First-principles data

- K2Zr(BO3)2 [R-3m], Nb dopant on a Zr site: r2SCAN with HSE06 band edges transition level above valence band (0/-1) 4.62 eV
- α-Al2O3, Si dopant on an Al site adjacent to interstitial H: DFT-HSE06 (remark: Si_Al–H_i(-2) has rearranged away from the named sites) transition level above valence band (-1/-2) 6.62 eV, transition level below conduction band (-1/-2) 1.48 eV
- SiSe2 [I-42d], Se-on-Si antisite defect: r2SCAN+rVV10 with HSE06 band edges transition level above valence band (+2/+1) 0.27 eV, transition level below conduction band (+2/+1) 3.00 eV, transition level above valence band (+1/0) 0.58 eV, transition level below conduction band (+1/0) 2.70 eV, transition level above valence band (0/-1) 1.80 eV, transition level below conduction band (0/-1) 1.47 eV
- beta-Ga2O3 [C2/m], Fe dopant on a Ga site adjacent to a Hf dopant on a Ga site: DFT-r2SCAN transition level above valence band (+1/0) 2.63 eV
- orthorhombic BaGeO3, Ba self-interstitial: DFT-HSE06 (remark: further charges may be stable) transition level above valence band (+2/+1) 4.81 eV, transition level below conduction band (+2/+1) 0.68 eV
- monoclinic ZrO2, N dopant on an O site adjacent to a Nb dopant on a Zr site: DFT-HSE06 (remark: N_O–Nb_Zr(+5) may not be converged) transition level above valence band (+5/+3) 1.36 eV, transition level below conduction band (+5/+3) 3.85 eV
- Ba5Se4S [Immm], Pr on Ba's site, site 2a at 0 0 0: r2SCAN+rVV10 with HSE06 band edges (remark: 4f levels left out) transition level above valence band (+1/0) 2.80 eV, transition level below conduction band (+1/0) 0.04 eV
- LaNbO4 [I41/a], O-site vacancy: r2SCAN with HSE06 band edges transition level above valence band (+2/+1) 3.46 eV, transition level below conduction band (+2/+1) 2.32 eV, transition level above valence band (+1/0) 3.98 eV, transition level below conduction band (+1/0) 1.79 eV, transition level above valence band (0/-1) 5.02 eV, transition level below conduction band (0/-1) 0.76 eV
- LiAsF6 [R-3], interstitial H: DD-RSH-CAM transition level above valence band (+1/0) 9.52 eV, transition level below conduction band (+1/0) 4.03 eV, transition level above valence band (0/-1) 9.62 eV, transition level below conduction band (0/-1) 3.93 eV
- wurtzite AlN [P63mc], Mg dopant on an Al site adjacent to an Al-site vacancy: PBE0 (remark: Mg_Al–v_Al(+2) can rearrange into a lower defect; the host may rearrange around Mg_Al–v_Al(+2); Mg_Al–v_Al can rearrange into a lower defect) transition level above valence band (+2/0) 0.73 eV
- Sr2GaGeN [P21/m], C on N's site: r2SCAN with HSE06 band edges transition level above valence band (0/-1) 0.15 eV, transition level below conduction band (0/-1) 0.35 eV
- PdGeS3 [C2/m], Cl on S's site, site 4i at 0.13 0 0.97: DFT-HSE06 (remark: further charges may be stable) transition level above valence band (+1/-1) 1.86 eV, transition level below conduction band (+1/-1) 0.37 eV
- beta-SrCN2 [R-3m], Sr vacancy: DFT-HSE06 (remark: further charges may be stable) transition level above valence band (0/-2) 1.35 eV, transition level below conduction band (0/-2) 3.03 eV
- melt-quenched amorphous Si4N2O5, Hf dopant on a Si site, mean across sites: DFT-HSE06 (remark: this method failed its lab check in oxides; a learned potential made the glass; HSE06 spreads holes too much in silica; the carrier often lies away from the defect) transition level above valence band (+1/0) 0.19 eV, transition level below conduction band (+1/0) 5.26 eV
- BaCaZnP2 [Cmc21], C dopant on a P site, at (0, 0.16, 0.55), Wyckoff 4a: DD-RSH-CAM transition level above valence band (0/-1) 0.60 eV, transition level below conduction band (0/-1) 0.67 eV
- InGaZnO4 [P2/m], Zn-on-Ga antisite defect adjacent to an In-site vacancy, alloy with ordered site occupancy: DFT-r2SCAN (remark: the host may rearrange around Zn_Ga–v_In(-1); Zn_Ga–v_In can rearrange into a lower defect) transition level above valence band (-1/-3) 0.64 eV
- beta-Si3N4 [P63/m], C dopant on a Si site adjacent to interstitial O: DFT-r2SCAN (remark: C_Si–O_i(+2) can rearrange into a lower defect; C_Si–O_i(0) can rearrange into a lower defect; C_Si–O_i can rearrange into a lower defect; the host may rearrange around C_Si–O_i(+2)) transition level above valence band (+2/0) -0.44 eV
- orthorhombic Lu2Mo3O12, Mo self-interstitial: r2SCAN with HSE06 band edges transition level above valence band (+2/+1) 3.59 eV, transition level below conduction band (+2/+1) 1.89 eV, transition level above valence band (+1/0) 4.76 eV, transition level below conduction band (+1/0) 0.72 eV
- GeO [Pca21], interstitial H: r2SCAN+rVV10 with HSE06 band edges (remark: further charges may be stable) transition level above valence band (+1/-1) 1.16 eV, transition level below conduction band (+1/-1) 1.55 eV
- amorphous HfO2, interstitial Au, mean over sites: DFT-HSE06 (remark: this method failed its lab check; a learned potential made the glass) transition level above valence band (0/-1) 2.97 eV, transition level below conduction band (0/-1) 2.68 eV, transition level above valence band (+3/+1) 1.46 eV, transition level below conduction band (+3/+1) 4.20 eV, transition level above valence band (+1/-1) 3.40 eV, transition level below conduction band (+1/-1) 2.26 eV
- BaLa2ZnS5 [I4/mcm], Y on Ba's site: DD-RSH-CAM transition level above valence band (+1/0) 2.61 eV, transition level below conduction band (+1/0) 0.02 eV
- HfZrO4 [Pc], Al dopant on a Zr site adjacent to a Si dopant on a Hf site, alloy with ordered site occupancy: DFT-HSE06 (remark: some electrons of Al_Zr–Si_Hf(-2) may be the host's own) transition level above valence band (-1/-2) 5.17 eV, transition level below conduction band (-1/-2) 0.42 eV
- Hf7ZrO16 [P1], N dopant on an O site, at (0.68, 0.43, 0.3), Wyckoff 1a: r2SCAN with HSE06 band edges (remark: further charges may be stable) transition level above valence band (+3/-1) 1.59 eV, transition level below conduction band (+3/-1) 4.31 eV
- Al3O3N [R-3m], Al-site vacancy, at (0, 0, 0), Wyckoff 3a: r2SCAN with HSE06 band edges (remark: further charges may be stable) transition level above valence band (-2/-3) 2.36 eV, transition level below conduction band (-2/-3) 3.49 eV
- Cd3SiO5 [P4/nmm], Li on Cd's site, site 4d at 0 0 0: DD-RSH-CAM (remark: further charges may be stable) transition level above valence band (0/-1) 2.09 eV, transition level below conduction band (0/-1) 1.64 eV
- wurtzite GaN [P63mc], interstitial Ga: DFT-HSE06 (remark: further charges may be stable) transition level above valence band (+3/+2) 2.02 eV, transition level below conduction band (+3/+2) 1.17 eV, transition level above valence band (+2/+1) 2.42 eV, transition level below conduction band (+2/+1) 0.78 eV, transition level below conduction band (+1/0) 0.03 eV
- PdGeO4 [C2/m], Sm dopant on a Pd site: DD-RSH-CAM (remark: 4f levels left out) transition level above valence band (0/-1) 1.73 eV, transition level below conduction band (0/-1) 2.35 eV
- Sn2TeSe6 [C2/m], interstitial Te: DFT-HSE06 transition level above valence band (+4/+3) 0.49 eV, transition level below conduction band (+4/+3) 0.10 eV
- BeSnAsP [I212121], Al dopant on a Be site: DFT-HSE06 transition level above valence band (+1/0) 1.35 eV, transition level below conduction band (+1/0) 0.03 eV
- anti-CdCl2-type Cs2O [R-3m], interstitial Cu: DFT-HSE06 transition level above valence band (+2/+1) 1.15 eV, transition level below conduction band (+2/+1) 1.12 eV
- Ca2ZrTiSi2O10 [P-1], La dopant on a Ca site: DFT-HSE06 (remark: further charges may be stable) transition level above valence band (+1/0) 3.97 eV, transition level below conduction band (+1/0) 1.04 eV
- RbZn4(BO3)3 [P2/c], Mn dopant on a Zn site, Wyckoff position 4g (0.21, 0.33, 0.56): r2SCAN with HSE06 band edges transition level above valence band (+2/+1) 0.79 eV, transition level below conduction band (+2/+1) 3.98 eV, transition level above valence band (+1/0) 1.66 eV, transition level below conduction band (+1/0) 3.10 eV